According to r²SCAN, the (11-3) surface of NdPaC2 [P2/m] has a work function Φ of 2.36 eV.
At the MS0 level, WTiMo2S8 [Pmm2] shows an average DOS within approximately ±0.4 eV of the Fermi level of 0.263 states/eV per atom.
At the r²SCAN+rVV10 level, YAsTe [Pnma, No. 62] shows a ratio of bulk to shear moduli (K/G) of 1.55, a longitudinal acoustic velocity of 4.33 km/s, a transverse speed of sound of 2.55 km/s, an average elastic wave velocity vm of 2.83 km/s, a Debye temperature (ΘD) of 287 K and a minimal lattice thermal conductivity (k_min) of 0.61 W/mK.
According to r²SCAN, Mg3Ni [P42/mnm] has a number of 3d electrons per nickel atom in filled states of 9.1 and an EF-referenced center of mass of the occupied Ni 3d partial DOS of -1.72 eV.